crystal; symmetry; functional; remark; result
33R-SiC; -; EDIP (force field); -; "volume of the conventional unit cell (hexagonal axes) 684.9 Å³; number of atoms in the cell 66; volume per atom 10.38 Å³"
Ti2CN; No. 12; DFT (r2SCAN); -; "volume of the conventional unit cell 157.3 Å³; number of formula units Z 4"
Rb2Ca2AsSb; No. 99; DFT (PBEsol); -; "volume of the conventional unit cell 221.0 Å³; number of formula units Z 1"
Y2ScInN4; No. 119; DFT (PBEsol); -; "volume of the conventional unit cell 210.7 Å³; number of formula units Z 2"
Ti3MoCo2Si3; Amm2; DFT (PBEsol); -; "volume of the conventional unit cell 239.1 Å³; number of formula units Z 2"
CuHg2InS4; No. 8; PET-OMat-S+D3(BJ) (machine-learned potential); -; "volume of the conventional unit cell 372.3 Å³; number of formula units Z 2"
LiAgCo2O4; No. 194; r2SCAN+U; -; volume of the conventional unit cell (16 atoms) 150.7 Å³
KZnBe3F9; No. 188; r2SCAN0; -; "volume of the conventional unit cell 354.5 Å³; number of formula units Z 2"
CuGa5Se8; No. 111; r2SCANh; -; "volume of the conventional unit cell 333.2 Å³; number of atoms in the cell 14"
Al6PAs3Sb2; P3m1; MACE-MPA-0 (machine-learned potential); -; "volume of the conventional unit cell 235.3 Å³; number of atoms in the cell 12"
Sn3Se4; No. 166; r2SCAN+rVV10; -; volume of the conventional unit cell (hexagonal axes, 21 atoms) 557.6 Å³
ilmenite-type NaBiO3; -; optB86b-vdW; -; "volume of the conventional unit cell (hexagonal axes) 437.7 Å³; number of formula units Z 6"
Li2MgMn3O6; No. 12; DFT (r2SCAN); -; volume of the conventional unit cell (Z = 2) 227.0 Å³
YHfNO2; No. 24; r2SCAN+rVV10; -; volume of the conventional unit cell (20 atoms) 257.7 Å³
Mg2B; No. 164; DFT (r2SCAN); -; volume of the conventional unit cell (6 atoms) 94.98 Å³
Al4P2AsSb; No. 8; GFN1-xTB (tight binding); -; "volume of the conventional unit cell 354.8 Å³; number of atoms in the cell 16"
BaSn2S5; No. 56; HSE06+D3; -; "volume of the conventional unit cell 775.4 Å³; number of formula units Z 4; volume per atom 24.23 Å³"
NiAuBi3; No. 11; hybrid DFT (HSE06); -; "volume of the conventional unit cell (Z = 2) 247.4 Å³; volume per atom 24.74 Å³"
Ca2IrCuN2; No. 47; DFT (r2SCAN); -; "volume of the conventional unit cell (Z = 1) 95.56 Å³; volume per atom 15.93 Å³"
Cd2HgSe2Te; Imm2; DFT (r2SCAN); -; "volume of the conventional unit cell 372.6 Å³; number of atoms in the cell 12"
Cs2CdZnP2; P-6m2; hybrid DFT (HSE06); -; "volume of the conventional unit cell (6 atoms) 186.6 Å³; volume per atom 31.10 Å³"
Cd3Zn2Te4Se; No. 8; WC; -; "volume of the conventional unit cell 614.1 Å³; number of formula units Z 2; volume per atom 30.70 Å³"
Pb5HgSe6; C2/m; DFT (PBEsol); -; "volume of the conventional unit cell 660.1 Å³; number of atoms in the cell 24; volume per atom 27.50 Å³"
Zr6Zn2P; No. 189; AM05; -; "volume of the conventional unit cell 173.0 Å³; number of formula units Z 1"
U2Co2Sn; No. 55; DFT (r2SCAN); -; "volume of the conventional unit cell 188.4 Å³; number of atoms in the cell 10; volume per atom 18.84 Å³"
Ti; Im-3m; DFT (PBEsol); -; "volume of the conventional unit cell 33.00 Å³; number of atoms in the cell 2"
MgZr2; I4/mmm; DFT (r2SCAN); -; "volume of the conventional unit cell (Z = 2) 139.5 Å³; volume per atom 23.25 Å³"
MnZnF4; No. 1; DFT (PBEsol); not the ground state; "volume of the conventional unit cell 289.3 Å³; number of formula units Z 4"
Zr3HfCN3; No. 123; MS2; -; "volume of the conventional unit cell 96.36 Å³; number of atoms in the cell 8; volume per atom 12.05 Å³"
La4NiO8; No. 65; DFT (r2SCAN); -; volume of the conventional unit cell (26 atoms) 358.5 Å³
BaCaHf2O6; No. 123; DFT (PBEsol); doubtful; volume of the conventional unit cell (10 atoms) 139.3 Å³
Li6Pb2O7; No. 2; DFT (r2SCAN); -; volume of the conventional unit cell (15 atoms) 170.5 Å³